## MnCu2P (space group I4_1/amd, tetragonal)
PBE results
conventional cell volume: 399.0 Å³
number of formula units Z: 8

## Ti2PdCoZn2In2 (space group P-4m2, tetragonal)
HSE06 results
conventional cell volume: 124.4 Å³
number of atoms in the cell: 8
volume per atom: 15.55 Å³

## MgAgScTe3 (space group Cm)
vdW-DF results
conventional cell volume (Z = 2): 431.8 Å³

## NbTiV2Si4 (space group Pmmm, orthorhombic)
PBEsol results
conventional cell volume: 109.4 Å³
number of atoms in the cell: 8

## B2 MgLi
PET-OMAD-S (machine-learned potential) results
conventional cell volume: 39.60 Å³
number of formula units Z: 1
volume per atom: 19.80 Å³

## Cd3Pb2Se5 (space group Imm2)
PBEsol results
conventional cell volume (Z = 2): 634.7 Å³

## Li2HgO2 (space group Fddd, orthorhombic)
HSE06 results
conventional cell volume: 465.6 Å³
number of atoms in the cell: 40

## Mg2ScBiO6 (space group R3, rhombohedral)
PBEsol results
conventional cell volume (hexagonal axes, 30 atoms): 346.1 Å³

## AuCuSe (space group Cmcm)
PBEsol results
conventional cell volume (Z = 4): 232.6 Å³

## Ag2CdSiSe3Te (space group Cm)
HSE06 results
conventional cell volume: 436.7 Å³
number of formula units Z: 2
volume per atom: 27.29 Å³

## (As4S5)(S8)3 (space group P1, triclinic)
r2SCAN+rVV10 results
conventional cell volume: 891.7 Å³
number of formula units Z: 1

## Ti4C3N (space group Pm-3m)
r2SCAN results
conventional cell volume: 79.56 Å³
number of atoms in the cell: 8

## AgKH2 (space group R3m, rhombohedral)
vdW-DF3-opt2 results
conventional cell volume (hexagonal axes, Z = 3): 170.7 Å³

## Ba6HfO8 (space group Fm-3m, cubic)
HSE06 results
conventional cell volume: 1239 Å³
number of formula units Z: 4

## YTa3Al8 (space group R3m, rhombohedral)
HSE06 results
conventional cell volume (hexagonal axes, Z = 3): 598.9 Å³
volume per atom: 16.64 Å³

## TlY2CuSe4 (space group R3m)
r2SCAN results
conventional cell volume (hexagonal axes, 24 atoms): 626.2 Å³

## In7GaSb8 (space group F-43m)
r2SCAN+rVV10 results
conventional cell volume (64 atoms): 2168 Å³

## CaCd (space group R-3m, rhombohedral)
PET-OMAD-S (machine-learned potential) results
conventional cell volume (hexagonal axes): 160.3 Å³
number of atoms in the cell: 6
volume per atom: 26.72 Å³

## InGa4N2As3 (space group R3m, rhombohedral)
N12 results
conventional cell volume (hexagonal axes): 561.7 Å³
number of formula units Z: 3
volume per atom: 18.72 Å³

## In5Al2P7 (space group R3m, rhombohedral)
PBEsol results
conventional cell volume (hexagonal axes): 1004 Å³
number of atoms in the cell: 42
volume per atom: 23.90 Å³

## SrAgSF (space group Cmme, orthorhombic)
r2SCAN results
conventional cell volume (Z = 4): 315.5 Å³

## Mg3YCu4 (space group P4/mmm, tetragonal)
OFR2 results
conventional cell volume: 131.7 Å³
number of formula units Z: 1

## TmPtCuSi2 (space group P4/nmm, tetragonal)
r2SCAN results
conventional cell volume (Z = 2): 161.7 Å³

## BaBeGe2Te6 (space group P1, triclinic)
r2SCAN+rVV10 results
conventional cell volume: 320.5 Å³
number of atoms in the cell: 10
volume per atom: 32.05 Å³

## Sr6Se5 (space group C2/m, monoclinic)
r2SCAN+rVV10 results
conventional cell volume (Z = 2): 724.0 Å³

## CdHfPd2 (space group Fm-3m, cubic)
PBEsol results
conventional cell volume: 271.0 Å³
number of atoms in the cell: 16

## Sr2BeBr6 (space group C2, monoclinic)
r2SCAN+rVV10 results
conventional cell volume (Z = 2): 544.5 Å³

## PtZr4GeTe4 (space group P2/m, monoclinic)
PBE results
conventional cell volume: 272.6 Å³
number of formula units Z: 1
volume per atom: 27.26 Å³

## Ge7Se6Te (space group C2/m, monoclinic)
r2SCAN results
conventional cell volume: 638.9 Å³
number of formula units Z: 2

## HfMnB4 (space group Cmmm, orthorhombic)
r2SCAN results
conventional cell volume (24 atoms): 209.8 Å³
volume per atom: 8.740 Å³

## SrSnN2 (space group I-42d, tetragonal)
PET-OMat-S (machine-learned potential) results
conventional cell volume: 281.1 Å³
number of atoms in the cell: 16
volume per atom: 17.57 Å³

## BaLa3As3S (space group Cmcm, orthorhombic)
r2SCAN results
conventional cell volume (32 atoms): 975.4 Å³